First-principles data

SnGe (space group C2/m) was studied in PBEsol (remark: doubtful), where its ⟨v_F⟩ equals 8.723 10⁵ m/s.
Within HSE06, Cu1 Sb2 Sn1 (space group Cmmm) (remark: doubtful) is found to have a ⟨v_F⟩ of 9.224 10⁵ m/s.